Simulation summary

At the G0W0+BSE level, BaMgO2 in P4/nmm shows a refractive index n at 589 nm with electron-hole interaction of 2.043.

According to HSE06+BSE, 3C-carborundum has a refractive index n at 589 nm with electron-hole interaction of 2.754. Measurements on it find a refractive index of 2.7 (3C, 300 K).